1. hexagonal GaNiZr [P-62m, no. 189]: optB88-vdW cell volume 141.8 Å³, number of atoms in the cell 9
2. trigonal Hf3Mg2Li2N6 [P3m1, no. 156]: r²SCAN conventional cell volume (13 atoms) 149.9 Å³, volume per atom 11.53 Å³
3. rhombohedral AlY2N3 [R3, no. 146]: GGA-PBEsol conventional cell volume (hexagonal axes) 534.6 Å³, number of formula units Z 6, volume per atom 14.85 Å³
4. orthorhombic Cu2PSe4F [P21212, no. 18]: r2SCAN+rVV10 volume of the conventional unit cell (Z = 10) 1710 Å³
5. triclinic C12H26Cl2N2O4Pd [P-1, no. 2]: r2SCAN+rVV10 unit cell volume (Z = 1) 384.5 Å³
6. trigonal Ti2Se2STe [P3m1, no. 156]: PBE+D3(BJ) volume of the unit cell (6 atoms) 128.4 Å³
7. orthorhombic AlGa2NiRu2Ti3 [Amm2, no. 38]: SevenNet-0 (machine-learned potential) volume of the unit cell (Z = 2) 266.7 Å³
8. triclinic AlAu7 [P-1, no. 2]: r²SCAN conventional cell volume 138.2 Å³, number of atoms in the cell 8
9. hollandite Ir4KO8 [I4/m, no. 87]: r²SCAN conventional cell volume (Z = 2) 317.2 Å³
10. Mg2Sn2PAs3 [C2]: optB86b-vdW unit cell volume 437.0 Å³, number of formula units Z 2
11. orthorhombic AlGd2SbO7 [Imma, no. 74]: r²SCAN unit cell volume (Z = 4) 528.0 Å³, volume per atom 12.00 Å³
12. rhombohedral Al3Ga4NSb6 [R3m, no. 160]: MACE-MPA-0 (machine-learned potential) volume of the conventional unit cell (hexagonal axes) 1138 Å³, number of formula units Z 3
13. Hf3Al [Pm-3n]: SG4 unit-cell volume 160.3 Å³, number of atoms in the cell 8
14. monoclinic NiNaO2: PET-OMat-S (machine-learned potential) cell volume V 81.83 Å³, number of formula units Z 2
15. orthorhombic Hf3CN2 [Immm, no. 71]: GGA-PBEsol cell volume (12 atoms) 140.3 Å³, volume per atom 11.69 Å³
16. cubic Nb2Gd2O7 [Fd-3m, no. 227]: r²SCAN conventional cell volume (Z = 8) 1126 Å³, volume per atom 12.79 Å³